Calculated properties

rhombohedral As2SSe2 (R-3m), (0001) in-plane biaxial strain of +1.5%
functional: TASK
calculated band gap: 0.84 eV
expt.: unstrained As2SSe2 (amorphous): optical gap 1.94 eV

tetragonal MgGaAlTe4 (I-4), T/K = 300
functional: r2SCAN+rVV10
lattice thermal conductivity: 4.3 W/(m K)
isotopically pure lattice thermal conductivity: 4.4 W/(m K)
lattice thermal conductivity in 100 nm grains: 2.5 W/(m K)
lattice thermal diffusivity: 3.6 mm²/s
isochoric heat capacity: 1.21 MJ/(m³ K)
heat capacity weighted anharmonic linewidth percent of frequency: 0.84